DFT results

BaLa$_2$RuO$_7$ (space group P2$_1$/c) | r2SCAN | vibrational contribution to the free energy at 50 K 54 meV atom⁻¹ | vibrational contribution to the free energy at 100 K 51 meV atom⁻¹ | vibrational contribution to the free energy at 200 K 38 meV atom⁻¹ | vibrational contribution to the free energy at 298 K 17 meV atom⁻¹ | vibrational contribution to the free energy at 600 K -86 meV atom⁻¹ | vibrational contribution to the free energy at 1000 K -279 meV atom⁻¹
CaCe$_3$V$_4$O$_{16}$ (space group P$\bar{4}$m2) | r2SCAN+U | calculated energy gap 0.0 eV